Computed values

When Pd5Al2 in Ibam is calculated with r2SCAN, the main component Vzz of the EFG tensor at Al is -1.13 ×10²¹ V/m², the (Vxx − Vyy)/Vzz at the Al site is 0.70, the magnitude of e²qQ/h at the Al site is 4.01 MHz and the Al NQR frequency ν_NQR (highest line) is 1.11 MHz.
We ran r2SCAN on Fe6RhPd in #65 and found that its main component Vzz of the EFG tensor at Rh is 5.57 ×10²¹ V/m², its (Vxx − Vyy)/Vzz at the Rh site is 0.05, its main component Vzz of the EFG tensor at Pd is 1.63 ×10²¹ V/m², its (Vxx − Vyy)/Vzz at the Pd site is 0.26, its magnitude of e²qQ/h at the Pd site is 26.0 MHz and its Pd NQR frequency ν_NQR (highest line) is 7.69 MHz.
When Hf2CuZn16 in #160 is calculated with r2SCAN, the main component Vzz of the EFG tensor at Cu is -1.60 ×10²¹ V/m², the (Vxx − Vyy)/Vzz at the Cu site is 0.00, the magnitude of e²qQ/h at the Cu site is 8.48 MHz and the Cu NQR frequency ν_NQR (highest line) is 4.24 MHz.
When Y3Ir9Sn3Si2 in #189 is calculated with r2SCAN, the main component Vzz of the EFG tensor at Y is 1.15 ×10²¹ V/m², the main component Vzz of the EFG tensor at Sn is -2.84 ×10²¹ V/m², the (Vxx − Vyy)/Vzz at the Sn site is 0.80, the main component Vzz of the EFG tensor at Si is -1.74 ×10²¹ V/m² and the (Vxx − Vyy)/Vzz at the Si site is 0.00.
When LiSn2IBr4 in C2/m is calculated with r²SCAN+rVV10, the main component Vzz of the EFG tensor at Li is -0.035 ×10²¹ V/m², the (Vxx − Vyy)/Vzz at the Li site is 0.80, the magnitude of e²qQ/h at the Li site is 0.034 MHz, the Li NQR frequency ν_NQR (highest line) is 0.019 MHz, the main component Vzz of the EFG tensor at Sn is 6.37 ×10²¹ V/m² and the (Vxx − Vyy)/Vzz at the Sn site is 0.44.
When Ag3Fe2Br8 in #12 is calculated with r²SCAN+U+rVV10, the main component Vzz of the EFG tensor at Fe is 15.1 ×10²¹ V/m² and the (Vxx − Vyy)/Vzz at the Fe site is 0.48.
We ran r2SCAN on BaPd2F8 in #12 and found that its main component Vzz of the EFG tensor at Ba is 8.41 ×10²¹ V/m², its (Vxx − Vyy)/Vzz at the Ba site is 0.93, its magnitude of e²qQ/h at the Ba site is 48.0 MHz and its Ba NQR frequency ν_NQR (highest line) is 27.3 MHz.
We ran r2SCAN on LaNi5In7 in #44 and found that its main component Vzz of the EFG tensor at La is 5.22 ×10²¹ V/m², its (Vxx − Vyy)/Vzz at the La site is 0.26, its magnitude of e²qQ/h at the La site is 26.0 MHz and its La NQR frequency ν_NQR (highest line) is 5.54 MHz.
When Cs2KNaSn4 in Cmcm is calculated with r2SCAN, the main component Vzz of the EFG tensor at Cs is 3.28 ×10²¹ V/m², the (Vxx − Vyy)/Vzz at the Cs site is 0.95, the magnitude of e²qQ/h at the Cs site is 0.272 MHz, the Cs NQR frequency ν_NQR (highest line) is 0.053 MHz, the main component Vzz of the EFG tensor at K is -1.19 ×10²¹ V/m² and the (Vxx − Vyy)/Vzz at the K site is 0.54.
When YOF in #70 is calculated with r2SCAN, the main component Vzz of the EFG tensor at F is 3.08 ×10²¹ V/m² and the (Vxx − Vyy)/Vzz at the F site is 0.44.
We ran r²SCAN+rVV10 on Tl3Ce3US8 in R-3m and found that its main component Vzz of the EFG tensor at Tl is -6.36 ×10²¹ V/m² and its (Vxx − Vyy)/Vzz at the Tl site is 0.17.
We ran r2SCAN on YNi3Al2 in P6/mmm and found that its main component Vzz of the EFG tensor at Al is -2.62 ×10²¹ V/m², its (Vxx − Vyy)/Vzz at the Al site is 0.83, its magnitude of e²qQ/h at the Al site is 9.29 MHz and its Al NQR frequency ν_NQR (highest line) is 2.53 MHz.
We ran r2SCAN on La4NiRh2 in Fdd2 and found that its main component Vzz of the EFG tensor at Ni is -2.59 ×10²¹ V/m², its (Vxx − Vyy)/Vzz at the Ni site is 0.69, its magnitude of e²qQ/h at the Ni site is 10.1 MHz, its Ni NQR frequency ν_NQR (highest line) is 5.46 MHz, its main component Vzz of the EFG tensor at Rh is -5.63 ×10²¹ V/m² and its (Vxx − Vyy)/Vzz at the Rh site is 0.50.
We ran r²SCAN+rVV10 on Sr3NbAs4 in Pnma and found that its main component Vzz of the EFG tensor at Nb is 5.44 ×10²¹ V/m², its (Vxx − Vyy)/Vzz at the Nb site is 0.28, its magnitude of e²qQ/h at the Nb site is 42.1 MHz and its Nb NQR frequency ν_NQR (highest line) is 6.97 MHz.
When Ca4AuZn2 in I4/mmm is calculated with r2SCAN, the main component Vzz of the EFG tensor at Ca is 2.30 ×10²¹ V/m², the magnitude of e²qQ/h at the Ca site is 2.27 MHz, the Ca NQR frequency ν_NQR (highest line) is 0.486 MHz, the main component Vzz of the EFG tensor at Zn is -0.96 ×10²¹ V/m² and the (Vxx − Vyy)/Vzz at the Zn site is 0.93.
We ran r2SCAN on CuF3 in Im-3 and found that its main component Vzz of the EFG tensor at Cu is -0.28 ×10²¹ V/m², its (Vxx − Vyy)/Vzz at the Cu site is 0.00, its magnitude of e²qQ/h at the Cu site is 1.47 MHz, its Cu NQR frequency ν_NQR (highest line) is 0.736 MHz, its main component Vzz of the EFG tensor at F is 21.9 ×10²¹ V/m² and its (Vxx − Vyy)/Vzz at the F site is 0.23.
When BaY6Si3B6O24F2 in #156 is calculated with r2SCAN, the main component Vzz of the EFG tensor at B is -0.68 ×10²¹ V/m², the (Vxx − Vyy)/Vzz at the B site is 0.96, the magnitude of e²qQ/h at the B site is 0.666 MHz and the B NQR frequency ν_NQR (highest line) is 0.380 MHz.
When YAu2Zn2Ga in #164 is calculated with r2SCAN, the main component Vzz of the EFG tensor at Ga is -6.94 ×10²¹ V/m², the (Vxx − Vyy)/Vzz at the Ga site is 0.00, the magnitude of e²qQ/h at the Ga site is 28.7 MHz and the Ga NQR frequency ν_NQR (highest line) is 14.3 MHz.
We ran r2SCAN on La2Pt6GaSi in #59 and found that its main component Vzz of the EFG tensor at La is 1.33 ×10²¹ V/m², its (Vxx − Vyy)/Vzz at the La site is 0.53, its magnitude of e²qQ/h at the La site is 6.64 MHz, its La NQR frequency ν_NQR (highest line) is 1.38 MHz, its main component Vzz of the EFG tensor at Ga is -6.38 ×10²¹ V/m² and its (Vxx − Vyy)/Vzz at the Ga site is 0.10.
We ran r2SCAN on PaCr2B6 in Immm and found that its main component Vzz of the EFG tensor at Cr is 5.20 ×10²¹ V/m², its (Vxx − Vyy)/Vzz at the Cr site is 0.49, its magnitude of e²qQ/h at the Cr site is 18.9 MHz and its Cr NQR frequency ν_NQR (highest line) is 9.80 MHz.
When LaMg2GaSn in I4mm is calculated with r2SCAN, the main component Vzz of the EFG tensor at La is 5.27 ×10²¹ V/m², the (Vxx − Vyy)/Vzz at the La site is 0.00, the magnitude of e²qQ/h at the La site is 26.2 MHz, the La NQR frequency ν_NQR (highest line) is 5.62 MHz, the main component Vzz of the EFG tensor at Mg is 0.53 ×10²¹ V/m² and the (Vxx − Vyy)/Vzz at the Mg site is 0.87.
We ran r²SCAN+rVV10 on KTaSe3 in #186 and found that its main component Vzz of the EFG tensor at K is 0.80 ×10²¹ V/m², its (Vxx − Vyy)/Vzz at the K site is 0.00, its magnitude of e²qQ/h at the K site is 1.17 MHz, its K NQR frequency ν_NQR (highest line) is 0.584 MHz, its main component Vzz of the EFG tensor at Ta is -9.38 ×10²¹ V/m² and its (Vxx − Vyy)/Vzz at the Ta site is 0.00.
When LaAu3Ga7 in #167 is calculated with r2SCAN, the main component Vzz of the EFG tensor at La is 1.25 ×10²¹ V/m², the (Vxx − Vyy)/Vzz at the La site is 0.00, the magnitude of e²qQ/h at the La site is 6.23 MHz and the La NQR frequency ν_NQR (highest line) is 1.33 MHz.
We ran r²SCAN+rVV10 on La2Pt2Te in #127 and found that its main component Vzz of the EFG tensor at La is 7.78 ×10²¹ V/m², its (Vxx − Vyy)/Vzz at the La site is 0.18, its magnitude of e²qQ/h at the La site is 38.8 MHz, its La NQR frequency ν_NQR (highest line) is 8.28 MHz, its main component Vzz of the EFG tensor at Te is -34.8 ×10²¹ V/m² and its (Vxx − Vyy)/Vzz at the Te site is 0.00.
We ran r²SCAN+rVV10 on Cs3Rh2Br9 in #194 and found that its main component Vzz of the EFG tensor at Rh is -0.81 ×10²¹ V/m² and its (Vxx − Vyy)/Vzz at the Rh site is 0.00.
When RaCu2O4 in #88 is calculated with r2SCAN, the main component Vzz of the EFG tensor at O is 12.1 ×10²¹ V/m², the (Vxx − Vyy)/Vzz at the O site is 1, the magnitude of e²qQ/h at the O site is 7.50 MHz and the O NQR frequency ν_NQR (highest line) is 1.99 MHz.
When Na2AgPSe4 in I-4 is calculated with r²SCAN+rVV10, the main component Vzz of the EFG tensor at Ag is 12.9 ×10²¹ V/m², the (Vxx − Vyy)/Vzz at the Ag site is 0.00, the main component Vzz of the EFG tensor at P is 0.44 ×10²¹ V/m², the (Vxx − Vyy)/Vzz at the P site is 0.00, the main component Vzz of the EFG tensor at Se is 46.6 ×10²¹ V/m² and the (Vxx − Vyy)/Vzz at the Se site is 0.21.
When CsTlZnI4 in #11 is calculated with r²SCAN+rVV10, the main component Vzz of the EFG tensor at Zn is 0.50 ×10²¹ V/m², the (Vxx − Vyy)/Vzz at the Zn site is 0.59, the magnitude of e²qQ/h at the Zn site is 1.48 MHz and the Zn NQR frequency ν_NQR (highest line) is 0.418 MHz.
We ran r2SCAN on VNiZn2 in #123 and found that its main component Vzz of the EFG tensor at V is 0.51 ×10²¹ V/m², its (Vxx − Vyy)/Vzz at the V site is 0.00, its magnitude of e²qQ/h at the V site is 0.645 MHz, its V NQR frequency ν_NQR (highest line) is 0.138 MHz, its main component Vzz of the EFG tensor at Ni is 2.26 ×10²¹ V/m² and its (Vxx − Vyy)/Vzz at the Ni site is 0.00.
When La3Sn4Bi in I4/mcm is calculated with r2SCAN, the main component Vzz of the EFG tensor at Sn is 6.35 ×10²¹ V/m², the (Vxx − Vyy)/Vzz at the Sn site is 0.65, the main component Vzz of the EFG tensor at Bi is -11.2 ×10²¹ V/m², the (Vxx − Vyy)/Vzz at the Bi site is 0.00, the magnitude of e²qQ/h at the Bi site is 114 MHz and the Bi NQR frequency ν_NQR (highest line) is 19.0 MHz.
When Ca8RhAu2 in #12 is calculated with r2SCAN, the main component Vzz of the EFG tensor at Rh is -2.61 ×10²¹ V/m².
When Pd3CuAl2 in #123 is calculated with r2SCAN, the main component Vzz of the EFG tensor at Cu is 0.40 ×10²¹ V/m², the (Vxx − Vyy)/Vzz at the Cu site is 0.00, the magnitude of e²qQ/h at the Cu site is 2.13 MHz, the Cu NQR frequency ν_NQR (highest line) is 1.06 MHz and the main component Vzz of the EFG tensor at Al is 0.04 ×10²¹ V/m².